Calculated properties

AgInSe2 (silver indium selenide) in P3m1, trigonal was studied in PBEsol, where its volume of the unit cell equals 110.3 Å³ and its number of atoms in the cell equals 4.
Within MACE-MPA-0 (machine-learned potential), LuNi2B2C (lutetium nickel borocarbide) in I4/mmm, tetragonal is found to have a unit-cell volume (Z = 2) of 126.2 Å³.
KPd2H in Fd-3m, cubic was studied in optB88-vdW, where its volume of the unit cell (32 atoms) equals 561.2 Å³ and its volume per atom equals 17.54 Å³.
Within r²SCAN, RbPdH2F8 in P-1, triclinic is found to have a volume of the conventional unit cell (12 atoms) of 174.0 Å³.
BaLaMgRuO6 in I-4, tetragonal was studied in r²SCAN, where its unit cell volume (20 atoms) equals 253.2 Å³.
Within r²SCAN, Ca2CuAu in Amm2 is found to have a unit cell volume of 195.8 Å³ and a number of formula units Z of 2.
SrHfGeO5 in C2/c, monoclinic was studied in r²SCAN, where its conventional cell volume equals 447.4 Å³, its number of formula units Z equals 4 and its volume per atom equals 13.98 Å³.
Ca2MgMn2(CN2)5 in C2/m, monoclinic was studied in r2SCANh, where its cell volume equals 497.2 Å³, its number of formula units Z equals 2 and its volume per atom equals 12.43 Å³.
Within PET-OMat-S (machine-learned potential), Mg2Mn2S3Te in R3m, rhombohedral is found to have a unit cell volume (hexagonal axes, 24 atoms) of 602.9 Å³ and a volume per atom of 25.12 Å³.
Within PBEsol, TaW3Mo2 in Amm2, orthorhombic is found to have a cell volume (Z = 2) of 190.2 Å³.
In2Al4NSb5 in P3m1, trigonal was studied in MACE-MPA-0 (machine-learned potential), where its cell volume V equals 342.7 Å³ and its number of formula units Z equals 1.
Within HSE12s, GdC2 in C2/c is found to have a unit-cell volume (Z = 4) of 176.2 Å³.